First-principles data

[HSE06 + SOC] hexagonal NH4In(HPO3)2 [No. 186], valence-band holes: S at carrier concentration 1e+18 cm⁻³ and T = 300 K = 640 μV/K, S at carrier concentration 1e+19 cm⁻³ and T = 300 K = 442 μV/K, S at carrier concentration 1e+20 cm⁻³ and T = 300 K = 244 μV/K, S at carrier concentration 1e+21 cm⁻³ and T = 300 K = 63 μV/K